We ran DFT (r2SCAN) on AlCa₃As₃ (Pnma) and found that its electronic dielectric permittivity εel (r2SCAN meta-GGA) is 8.44.

We ran hybrid DFT (HSE06) on a disordered solid solution of Te₀.₀₇₄Zr₀.₉₂₆Se₂ (P3̄m1) and found that its computed band gap is 1.15 eV.

When PaBeSrN₃ (P2₁/m) is calculated with hybrid DFT (HSE06), the computed Eg^dir is 3.38 eV, the bandgap calculated with spin–orbit coupling (SOC) is 2.97 eV and the computed spin-orbit-corrected direct band-gap energy is 3.37 eV.

We ran DFT (r2SCAN) on Ti₆C₃O₂N (C2/m) and found that its second-order elastic constant C44 is 174 GPa, its second-order elastic constant C55 is 174 GPa, its second-order elastic constant C66 is 170 GPa, its second-order elastic constant C15 is -7.3 GPa, its second-order elastic constant C25 is 10.3 GPa and its second-order elastic constant C35 is -0.9 GPa.

We ran hybrid DFT (HSE06) on Cu₄S₂Cl₅ (P1̄) and found that its largest sphere-integrated Cu moment magnitude is 0.60 μ_B, its largest sphere-integrated Cl moment magnitude is 0.14 μ_B and its largest sphere-integrated S moment magnitude is 0.12 μ_B.

We ran hybrid DFT (HSE06) on AuKCsP (P2₁/m) (at 2 GPa) and found that its computed smallest direct gap is 1.351 eV.

When strontium monosilicide deposited on H-terminated diamond(110) is calculated with DFT (r2SCAN), the specific interface energy γi is -0.18 J m⁻².

We ran AM05 on In₂Ag₂SeTe₃ (C2) and found that its mean atomic volume is 32.5 Å³ per atom.

We ran hybrid DFT (HSE06) on Bi₂PtCs₂ (Cmcm) and found that its computed smallest direct gap is 1.118 eV.

We ran DFT (r2SCAN) on AlMgYCa (F4̄3m) and found that its σ_abs/V for a small spherical nanoparticle in water at λ = 400–700 nm is 17 μm²/μm³ and its σ_abs/V for a small spherical nanoparticle in water at λ = 700–1350 nm is 6.8 μm²/μm³.

We ran r2SCAN+rVV10 on K₂RbSbCl₆ (R3) and found that its density of states effective mass for electrons is 4.4 m_0, its effective conduction band density of states (300 K) is 2.3e+20 cm^-3, its spacing of the two lowest CBs is 0.06 eV, its effective mass of holes is 12 m_0, its effective hole mass for density of states calculations is 10 m_0 and its effective density of states in the valence band at room temperature is 8.2e+20 cm^-3.

When Na2ZnGe2S6 (Cc) is calculated with DFT (r2SCAN) (remark: signs depend on the cell's orientation), the nonlinear optical coefficient d12 is -5.19 pm/V, the nonlinear optical coefficient d11 is -3.16 pm/V, the nonlinear optical coefficient d13 is 2.97 pm/V, the nonlinear optical coefficient d31 is 2.41 pm/V, the nonlinear optical coefficient d33 is -1.55 pm/V and the nonlinear optical coefficient d32 is -0.06 pm/V.